Mn2GeO4 (Pnma), at 300 K
functional: r2SCAN+U
a-axis phonon thermal conductivity κph: 2.3 W/(m K)
κph ∥ b: 4.5 W/(m K)
κL along c: 4.7 W/(m K)

Ca2GaRuO6(001) (No. 14), top layer Ca2O2, then 2 O and, on the other side, top layer 2 O, then GaRu
functional: r2SCAN
average surface energy: 1.40 J/m^2
energy of occupied surface states above the valence band maximum: 0.40 eV
average isotropic surface stress (positive = tensile): 1.6 N/m

LiZn(110)/CdSnP2(110)
functional: r2SCAN+rVV10
remark: this method failed a lab check: work of separation
work of separation W_sep: 1.85 J/m^2

PuICl2 (No. 63)
functional: r2SCAN+rVV10
magnetization: 0.54 T

CsPrS2 (No. 166), self-localized electron
functional: r2SCAN+rVV10
remark: no self-trapped carrier was found
polaron stabilization energy: 0.00 eV

chromium trifluoride (No. 148)
functional: HSE06
calculated minimum direct band gap: 5.43 eV

TiTaSbO6 (P-31c)
functional: r2SCAN
in-plane (ab) hole effective mass: 0.46 m0
c-axis hole effective mass: 0.58 m0

magnesium orthosilicate (No. 164), uniaxial strain ε = -2.4% along [1-100]
functional: HSE06
calculated lowest direct bandgap: 6.731 eV
expt.: unstrained Mg2SiO4 (forsterite, Pnma): band gap 7.8 eV

VS2 (P63/mmc)
functional: r2SCAN+rVV10
electron affinity of an isolated layer: 5.82 eV
monolayer total magnetic moment: 1 μB per formula unit
layer thickness d (between outermost atomic centres): 2.96 Å
strain ε of the layer when freed from the bulk: 0.0 %
interlayer d-spacing of the bulk: 6.10 Å
shortest distance between atoms in adjacent layers: 3.63 Å

Ge2MoF8 (P-1)
functional: r2SCAN+U+rVV10
zz component of the Ge electric-field-gradient tensor in its principal axis system: -20.0 ×10²¹ V/m²
EFG asymmetry parameter η at the Ge site: 0.29
Ge NQCC (absolute value): 95.0 MHz
highest-frequency Ge NQR line: 15.7 MHz
zz component of the Mo electric-field-gradient tensor in its principal axis system: 10.5 ×10²¹ V/m²
EFG asymmetry parameter η at the Mo site: 0.49

amorphous O0.5714In0.1429Ga0.1429Zn0.1429, F_i
functional: HSE06
remark: this method missed its lab check; a learned potential made the glass; only 3 of 6 sites gave a value; often inside a band
SD of vertical charge transition level from E_VBM across defect sites (q: 0 → -1): 0.24 eV

4H-silicon carbide, interstitial manganese (Mn_i) diffusion, +1 charge state
functional: r2SCAN
remark: The lowest form's or the saddle's largest moves, in the smaller cell and then in HSE06, add up to over 0.8 Å, so HSE06's value is less sure; At the highest saddle the closed shell isn't the lowest electronic state; If the spin changes on the way, to 2 unpaired electrons, the barrier in r2SCAN in the smaller cell could be as low as 3.01 eV; If the spin changes on the way, to 4 unpaired electrons, the barrier in r2SCAN could be as low as 2.41 eV; If the spin changes on the way, to 4 unpaired electrons, the barrier in HSE06 could be as low as 2.28 eV
migration energy for two-dimensional diffusion in the (0 0 1) plane: 3.29 eV
activation barrier for 3D migration (upper bound): 4.28 eV

Ca3Pd2Ge4 (No. 12)
functional: r2SCAN
R(450 nm): 48 %
R(550 nm): 44 %
R(633 nm): 48 %
R(650 nm): 48 %

CaMgZn2In (No. 119)
functional: HSE03
calculated Eg: 0.0 eV

ZnY3C (No. 221)
functional: AM05
heat of formation: -0.2 eV/atom

sodium trihydrogen selenite (No. 14)
functional: HSE06
calculated Eg: 6.0 eV
expt.: optical gap 4.9 eV (single crystal, 298 K, approximate value, optical absorption edge)